Formula & Symmetry & Method & Result \\
\hline
plutonium americium oxide PuAm$_{2}$O$_{6}$ & P$\bar{3}$m1 & r²SCAN & cohesive energy 6.02 eV/atom; density of states at the Fermi energy 0.66 per eV per atom; bare linear specific-heat coefficient γ$_{b}$ 13.95 mJ/(mol K²); volumetric mass density 11.71 g/cm^3; DFT+SOC formation energy -3.345 eV/atom \\
PdIn8Sn2 & C2/m & r²SCAN & cohesive energy 2.79 eV/atom; density of states at the Fermi energy 0.39 per eV per atom; bare linear specific-heat coefficient γ$_{b}$ 10.1 mJ/(mol K²); volumetric mass density 7.34 g/cm^3; DFT+SOC formation energy -0.084 eV/atom \\
intermetallic Nb$_{3}$Mn$_{8}$Fe & P3m1 & r²SCAN & cohesive energy 4.12 eV/atom; density of states at the Fermi energy 0.65 per eV per atom; bare linear specific-heat coefficient γ$_{b}$ 18.4 mJ/(mol K²); volumetric mass density 7.63 g/cm^3 \\
intermetallic MgIn$_{19}$ & P4/mmm & r²SCAN & cohesive energy 2.38 eV/atom; density of states at the Fermi energy 0.41 per eV per atom; bare linear specific-heat coefficient γ$_{b}$ 19.4 mJ/(mol K²); volumetric mass density 7.07 g/cm^3 \\